Computed values

r2SCAN meta-GGA run on GaAl3As4 [P-43m] finished: distance to the next valence band = 0.00 eV
r2SCAN meta-GGA run on rhombohedral AlLu₃O₆ [R3̄] finished: distance to the next valence band = 0.03 eV
r2SCAN meta-GGA run on CsDy2CuS4 [Cmcm] finished: distance to the next valence band = 0.00 eV
r²SCAN+rVV10 run on monoclinic Ac₂PrCs₃Te₆ [C2/m] finished: distance to the next valence band = 0.00 eV
r²SCAN+rVV10 run on K2Ag2HfTe4 [C222] finished: distance to the next valence band = 0.67 eV
r²SCAN+rVV10 run on rhombohedral MgTl₃Rb₃Br₈ [R3̄m] finished: distance to the next valence band = 0.01 eV
r²SCAN+rVV10 run on RbCu2I3 [Pnma] finished: distance to the next valence band = 0.00 eV
r²SCAN+rVV10 run on tetragonal GaRbPo₂ [I4/mcm] finished: distance to the next valence band = 0.00 eV
r2SCAN meta-GGA run on tetragonal garnet calcium metagermanate finished: distance to the next valence band = 0.00 eV
r²SCAN+rVV10 run on rhombohedral IrNa₂KBr₆ [R3] finished: distance to the next valence band = 0.00 eV
r2SCAN meta-GGA run on orthorhombic ScSbO₄ [Cmmm] finished: distance to the next valence band = 0.62 eV
r²SCAN+rVV10 run on Na3Ag2Br5 [I4/mmm] finished: distance to the next valence band = 0.00 eV
r2SCAN meta-GGA run on Fr2LiAl3F12 [R-3m] finished: distance to the next valence band = 0.00 eV
r²SCAN+rVV10 run on monoclinic NiSiSe₃ [C2/m] finished: distance to the next valence band = 0.05 eV
r²SCAN+rVV10 run on tetragonal Cd₄CsAs₃ [P4/mmm] finished: distance to the next valence band = 0.00 eV
r²SCAN+rVV10 run on triclinic C₇H₆BFO₂ [P1̄] finished: distance to the next valence band = 0.04 eV